## PdSrSb [No. 194]
BEEF-vdW results
conventional cell volume: 170.6 Å³
number of atoms in the cell: 6

## PdRb2SSe [No. 36]
r2SCAN+D3(BJ)-ATM results
conventional cell volume: 567.4 Å³
number of formula units Z: 4
volume per atom: 28.37 Å³

## GaF3 [R-3c]
r2SCANh results
conventional cell volume (hexagonal axes, Z = 6): 274.8 Å³
volume per atom: 11.45 Å³

## Ga2O3 [No. 148]
GFN1-xTB (tight binding) results
conventional cell volume (hexagonal axes, 30 atoms): 322.9 Å³

## NaTl-type CdLi [No. 227]
DFT-r2SCAN results
conventional cell volume (16 atoms): 296.5 Å³

## AgNi4Ca2Sb3 [No. 115]
r2SCAN+rVV10 results
conventional cell volume: 188.2 Å³
number of formula units Z: 1
volume per atom: 18.82 Å³

## NbTbBa2O6 [No. 87]
DFT-HSE06 results
conventional cell volume: 302.0 Å³
number of formula units Z: 2
volume per atom: 15.10 Å³

## Al2Ni2La [No. 129]
DFT-r2SCAN results
conventional cell volume: 175.6 Å³
number of atoms in the cell: 10

## BiCs3F6 [No. 14]
DFT-r2SCAN results
conventional cell volume: 495.8 Å³
number of formula units Z: 2

## PbTe [No. 63]
PET-OMAD-S (machine-learned potential) results
conventional cell volume: 271.9 Å³
number of formula units Z: 4

## Cu3TaSe4 [I-42m]
r2SCAN+rVV10 results
conventional cell volume (Z = 2): 343.4 Å³

## GaTi2 [No. 63]
PET-OMat-S (machine-learned potential) results
conventional cell volume: 195.4 Å³
number of formula units Z: 4

## Y4N3 [No. 166]
r2SCAN+rVV10 results
conventional cell volume (hexagonal axes): 361.4 Å³
number of formula units Z: 3

## TiTm2O5 [No. 62]
DFT-r2SCAN results
conventional cell volume (32 atoms): 409.3 Å³

## KPd2Si2 [I4/mmm]
DFT-PBEsol results
conventional cell volume (10 atoms): 183.2 Å³

## RbKCuAs [P21/m]
r2SCAN+rVV10 results
conventional cell volume: 228.2 Å³
number of formula units Z: 2